First-principles data

Formula & Space group & Method & Energy above the ground-state hull [meV per atom] & Crystallographic density D$_x$ [g/cm3] & DFT+SOC formation energy [eV per atom] \\
\hline
TiAt$_2$Br & Amm2, No. 38 & r2SCAN+rVV10 & 23 & 6.39 & -0.834 \\